First-principles data

We ran HSE06 on YZrIn (I4mm) and found that its cell volume (6 atoms) is 153.4 Å³.
When MnCoAl₁₂ (Amm2) is calculated with PBE, the volume of the unit cell (28 atoms) is 424.8 Å³.
We ran r2SCAN on SrO (P6₃/mmc) and found that its unit cell volume is 136.6 Å³ and its number of atoms in the cell is 8.
When BeCdSSe (Pmm2) is calculated with PBEsol, the unit cell volume is 81.68 Å³ and the number of atoms in the cell is 4.
When TaNbTc₂ (Fm-3m) is calculated with r2SCAN, the cell volume V is 255.7 Å³ and the number of formula units Z is 4.
We ran r2SCAN+rVV10+SOC on HfTe (P-6m2) and found that its unit-cell volume (2 atoms) is 46.25 Å³.
We ran optB86b-vdW on ordered W₀.₇₅Mo₀.₂₅S₂ (Imm2) and found that its unit-cell volume (24 atoms) is 431.2 Å³.
When HfV₄N₅ (I4/m) is calculated with r2SCAN, the unit cell volume (Z = 2) is 188.2 Å³ and the volume per atom is 9.410 Å³.
We ran SevenNet-0 (machine-learned potential) on Ba₂SrTi₃O₉ (P-3m1) and found that its unit cell volume (Z = 1) is 192.8 Å³.
When La₂PNSe₄ (P2₁) is calculated with r2SCAN+rVV10, the unit cell volume (16 atoms) is 395.0 Å³.
We ran PBEsol on B2 MnNi (remark: doubtful: the cell's symmetry or starting geometry may have kept it from a lower structure) and found that its unit cell volume (Z = 1) is 22.98 Å³ and its volume per atom is 11.49 Å³.
We ran mBEEF on marcasite-type RuN₂ and found that its volume of the unit cell is 53.53 Å³, its number of atoms in the cell is 6 and its volume per atom is 8.922 Å³.
We ran r2SCAN on Co₂Ni₄Cu (R-3m) and found that its unit cell volume (hexagonal axes) is 224.7 Å³, its number of formula units Z is 3 and its volume per atom is 10.70 Å³.
When TiWB (Cmcm) is calculated with r2SCAN, the cell volume V is 147.1 Å³, the number of formula units Z is 4 and the volume per atom is 12.26 Å³.
We ran r2SCAN on KNaBa₇Al₁₂O₂₄Te (R3m) and found that its cell volume V (hexagonal axes, 138 atoms) is 2640 Å³.
We ran r2SCAN+rVV10 on PrI2Cl (Cmcm) and found that its unit cell volume (Z = 4) is 566.9 Å³.
When Nb3Co2NiSi3 (P3m1) is calculated with SCAN, the conventional cell volume is 135.6 Å³ and the number of formula units Z is 1.
When MgTi₂C (R3m) is calculated with r2SCAN, the unit-cell volume (hexagonal axes, 12 atoms) is 185.6 Å³.
When SmYS₂I₂ (Pmm2) is calculated with r2SCAN+rVV10, the unit cell volume is 209.5 Å³ and the number of formula units Z is 1.
We ran AM05 on beta-MnSe (remark: not the ground state) and found that its unit-cell volume is 201.7 Å³ and its number of atoms in the cell is 8.
We ran LDA on gurimite (Ba₃V₂O₈) and found that its volume of the unit cell (hexagonal axes) is 585.6 Å³, its number of formula units Z is 3 and its volume per atom is 15.02 Å³.
When Ca₂CrVO₆ (P2₁/c) is calculated with r2SCAN+U, the unit cell volume is 212.6 Å³ and the number of atoms in the cell is 20.
We ran HSE06 on Ca3Ag2 (Immm) and found that its unit cell volume (10 atoms) is 303.7 Å³ and its volume per atom is 30.37 Å³.
When PdPb₂ (I4/mcm) is calculated with HSE06, the unit-cell volume is 281.6 Å³ and the number of formula units Z is 4.